Simulation summary

Task: estimate the PBEsol+DMFT result for Ba2CuO4 [I4/mmm].
Answer: largest lasting moment of a d shell in the paramagnet 0.027 μB, largest instantaneous moment of a d shell 0.888 μB and mass enhancement of the quasiparticles 1.069

Q: What does PBEsol+DMFT give for W5Mn [Cmmm]?
A: The largest lasting moment of a d shell in the paramagnet is 1.364 μB, the largest instantaneous moment of a d shell is 2.291 μB and the mass enhancement of the quasiparticles is 1.979.